Calculated properties

Q: What does r2SCAN and r2SCAN+rVV10 give for BiTe₂ (No. 12)?
A: The εs is 57.0.

Task: estimate the hybrid DFT (HSE06) result for Al₂MnI₄Br₄ (No. 12).
Answer: size of the largest magnetic moment inside any manganese atomic sphere 4.59 μ_B